compound; symmetry; case; functional; remark; result; measured
MnOsSi₂; P2₁, monoclinic; under an applied pressure of 12 GPa; PBEsol+DMFT; -; Sommerfeld coefficient γ 10.576 mJ/(mol K²); -
Ti₄MnCo₃; P4/mmm, tetragonal; -; r²SCAN; -; "energy above the hull (EAH) 0.0 meV per atom; E_coh 4.87 eV/atom; density of states at the Fermi level 0.46 per eV per atom; band-structure Sommerfeld coefficient γ_band 8.72 mJ/(mol K²); volumetric mass density 6.66 g/cm^3"; -
CuGa2 with In on 3 of 14 Ga sites; -; -; r²SCAN; -; "relative formation volume ΔV_f/V_elements -7.55 %; enthalpy of formation -0.0486 eV/atom; E_hull (compound itself excluded from the hull) 0.024 eV/atom"; -
Ir₂CrGe; I4/mmm, tetragonal; -; r²SCAN; -; "energy above the hull (EAH) 12 meV per atom; E_coh 5.69 eV/atom; density of states at the Fermi level 0.28 per eV per atom; band-structure Sommerfeld coefficient γ_band 2.68 mJ/(mol K²); volumetric mass density 15.27 g/cm^3; ΔH_f (incl. SOC) -0.263 eV/atom"; -
amorphous Hf60Sr33Ti7 oxide; -; -; r²SCAN+rVV10; a learned potential made the glass; "S_vib(300 K) 2.71 k_B per atom; zero-point energy 62.0 meV per atom"; -
VWN₂; Pmm2, orthorhombic; -; PBEsol+DMFT; -; Sommerfeld coefficient γ 5.972 mJ/(mol K²); -
NaCl-type americium antimonide (AmSb); -; -; r²SCAN+rVV10; -; "energy above the hull (EAH) 42 meV per atom; E_coh 3.69 eV/atom; density of states at the Fermi level 1.18 per eV per atom; band-structure Sommerfeld coefficient γ_band 5.56 mJ/(mol K²); volumetric mass density 9.50 g/cm^3; ΔH_f (incl. SOC) -1.021 eV/atom"; -
ZrTi4N; C2/c; -; r²SCAN; -; "energy above the hull (EAH) 54 meV per atom; E_coh 5.55 eV/atom; density of states at the Fermi level 0.60 per eV per atom; band-structure Sommerfeld coefficient γ_band 8.46 mJ/(mol K²); volumetric mass density 5.14 g/cm^3"; -
MnCu₁₂Ga₃; P4/mmm, tetragonal; -; r²SCAN; -; "energy above the hull (EAH) 29 meV per atom; E_coh 3.73 eV/atom; density of states at the Fermi level 0.29 per eV per atom; band-structure Sommerfeld coefficient γ_band 10.9 mJ/(mol K²); volumetric mass density 8.73 g/cm^3"; -
AgAu5Ga; P4/mmm; -; r²SCAN; -; "energy above the hull (EAH) 29 meV per atom; E_coh 3.33 eV/atom; density of states at the Fermi level 0.31 per eV per atom; band-structure Sommerfeld coefficient γ_band 5.04 mJ/(mol K²); volumetric mass density 15.3 g/cm^3; ΔH_f (incl. SOC) -0.069 eV/atom"; -
La₃Rh₄Ge₂; C2/m, monoclinic; -; r²SCAN; -; "energy above the hull (EAH) 68 meV per atom; E_coh 5.45 eV/atom; density of states at the Fermi level 0.48 per eV per atom; band-structure Sommerfeld coefficient γ_band 10.26 mJ/(mol K²); volumetric mass density 8.29 g/cm^3"; -
WPt₃; P6₃/mmc, hexagonal; -; r²SCAN, quasi-harmonic to first order, at constant pressure, with the electrons' part, if any; -; r2SCAN-calculated heat capacity Cp at 300 K 100.0 J/(mol K); -
Nb₂Ni₃Pt₃; R32, rhombohedral; -; r²SCAN; -; "energy above the hull (EAH) 94 meV per atom; E_coh 5.95 eV/atom; density of states at the Fermi level 0.62 per eV per atom; band-structure Sommerfeld coefficient γ_band 11.76 mJ/(mol K²); volumetric mass density 13.89 g/cm^3; ΔH_f (incl. SOC) -0.458 eV/atom"; -
IrPtGe; F4̄3m, cubic; -; r²SCAN; -; "energy above the hull (EAH) 50 meV per atom; E_coh 5.86 eV/atom; density of states at the Fermi level 0.30 per eV per atom; band-structure Sommerfeld coefficient γ_band 2.16 mJ/(mol K²); volumetric mass density 15.92 g/cm^3; ΔH_f (incl. SOC) -0.257 eV/atom"; -
Nb₇Mo; P4/mmm, tetragonal; -; r²SCAN; -; "energy above the hull (EAH) 7 meV per atom; E_coh 6.36 eV/atom; density of states at the Fermi level 1.20 per eV per atom; band-structure Sommerfeld coefficient γ_band 22.64 mJ/(mol K²); volumetric mass density 8.78 g/cm^3"; -
hexagonal close-packed ruthenium metal (Ru); -; -; PBEsol; -; "α_V/3 (300 K) 5.817 ppm/°C; mode-averaged Grüneisen parameter at T = 300 K 2.085; heat capacity at constant pressure (300 K) 23.77 J/(mol K); third-law entropy at 298.15 K 27.43 J/(mol K)"; linear thermal expansion coefficient = 6.4 10⁻⁶/K (hcp), heat capacity = 25 J/(mol K) (hcp, 293 K), standard entropy = 28.9 J/(mol K) (hcp, 298 K)